Within DFT (r2SCAN), Hf6RuSb2 (P-62m) is found to have a mean Hf Bader volume of 17.4 Å³, a mean Ru Bader volume of 25.6 Å³ and a mean Sb Bader volume of 29.4 Å³.

Within DFT (r2SCAN), In4Sn3O12 (P1, No. 1) (remark: without LO-TO splitting) is found to have an ω_max(Γ) of 711 cm^-1.

amorphous Si8Se78Te14 was studied in r2SCAN+rVV10 (remark: a learned potential made the glass; this method failed its lab check; its conductivities tend to be low), where its Allen–Feldman κ at 100 K equals 0.121 W/mK, its Allen–Feldman κ at 150 K equals 0.126 W/mK, its Allen–Feldman κ at 200 K equals 0.128 W/mK, its Allen–Feldman κ at 250 K equals 0.129 W/mK, its Allen–Feldman κ at 400 K equals 0.130 W/mK and its Allen–Feldman κ at 500 K equals 0.130 W/mK.

Within hybrid DFT (HSE06), a neutral Rb vacancy in Rb2CuF5 (P4/mmm, No. 123) (32-site supercell) (remark: doubtful) is found to have a calculated widest band gap in the vicinity of the Fermi level of 0.356 eV, a calculated HOMO-LUMO gap of 0.000 eV, a total spin moment ms of the cell of 5 Bohr magnetons and a highest spin moment of any atom of 0.883 Bohr magnetons.

Within DFT (PBEsol), Mn incorporated on the Cu sublattice in ScNiCu (I4mm, No. 107) (1 out of 9) is found to have a DOS within ~0.4 eV of EF of 0.694 states/eV per atom, a spin polarization near the Fermi level of -4.54 %, a total spin moment ms of the cell of 4.383 Bohr magnetons and a highest spin moment of any atom of 3.486 Bohr magnetons.

Within DFT (r2SCAN), LiAg2PuO4 (P2/m) is found to have a convex hull distance ΔE_hull of 28 meV per atom, a cohesive energy Ec of 4.56 eV per atom, a calculated density of 7.67 g cm⁻³ and a formation energy E_f calculated with spin–orbit coupling (SOC) of -1.853 eV per atom.

A defect pair of Ti incorporated on the Hf sublattice and an O vacancy in HfSiO4 (I41/amd, No. 141) was studied in hybrid DFT (HSE06) (remark: shallow levels aren't counted), where its maximum stable charge equals 2 e.

LaLuNi4Ga2 (P-6m2, No. 187) was studied in hybrid DFT (HSE06), where its min. optical phonon freq. at Γ (imag. as negative) equals 53.13 cm^-1.

AuSbO (P21/m) was studied in r2SCAN+rVV10, where its calculated density equals 9.73 g cm⁻³, its decomposition energy ΔEd (compound minus competing phases) equals 49 meV per atom, its cohesive energy Ec equals 3.92 eV per atom and its total density of states (TDOS) at EF equals 0.16 per eV per atom.

Within DFT (r2SCAN), the Au9Ti24N16(001) surface (Cm, No. 8) (remark: on the Au2Ti side of (001), O next to Ti, H to Au) is found to have an activation barrier Ea for H2O(ads) dissociation calculated with the r2SCAN functional of 0.68 eV and a r²SCAN transition state energy for dissociative chemisorption of H2O of -0.27 eV.

Within DFT (r2SCAN), Ca5MgZn6 (Immm, No. 71) is found to have an interband part of Im ε(ω) at a photon energy of 3 eV of 6.0 and an interband part of Im ε(ω) at a photon energy of 5 eV of 4.2.

Within DFT (r2SCAN), YMg4Ag5 (P4/mmm, No. 123) (remark: metallic, and in good metals electrons carry most of the heat) is found to have a B/G of 2.33, a vl of 4.16 km s⁻¹, a vt of 2.17 km s⁻¹, a mean acoustic wave velocity of 2.43 km s⁻¹, a Debye temp. of 270 K and a minimal lattice thermal conductivity (k_min) of 0.66 W/mK.

Within DFT (r2SCAN), Ba2CaO2Cl2 (I4/mmm, No. 139) is found to have an EFG Vzz (Cl) of 0.34 ×10²¹ V/m², a Cl-site field-gradient asymmetry parameter of 0.00, a magnitude of CQ(Cl) of 0.668 MHz and a highest ν_NQR(Cl) of 0.334 MHz.

Within DFT (r2SCAN), Li5ReO5 (C2/m) is found to have a per-atom electron population of the occupied Re(5d) states of 4.4, a rhenium 5d band centre (filled states only, valence band top at zero) of -5.06 eV, a per-atom electron population of the occupied O(2p) states of 5.2 and an oxygen 2p band centre (filled states only, valence band top at zero) of -4.63 eV.

Within DFT (r2SCAN), NdRh2Si2 (I4/mmm, No. 139) (remark: metallic, and in good metals electrons carry most of the heat) is found to have a B/G of 1.64, a vl of 5.87 km s⁻¹, a vt of 3.40 km s⁻¹, a mean acoustic wave velocity of 3.78 km s⁻¹, a Debye temp. of 438 K and a minimal lattice thermal conductivity (k_min) of 1.1 W/mK.

Within r2SCAN with HSE06 band edges, Si incorporated on the Sb sublattice in Bi2CuSbO6 (P21/c, No. 14) (remark: further charges may be stable) is found to have a ZPL energy for electron capture by the 0 charge state of 2.19 eV, a Franck-Condon shift dFC for capture of an electron by a center of charge 0 of 0.53 eV, a ⟨ħω⟩ (e⁻ capture, initial q = 0) of 40 meV, a classical energy barrier to non-radiative electron capture by the defect in charge state 0 of 1.30 eV, a PL peak position for radiative electron capture by the 0 charge state of 1.66 eV and an emission linewidth at room temperature for electron capture by the 0 charge state of 0.43 eV.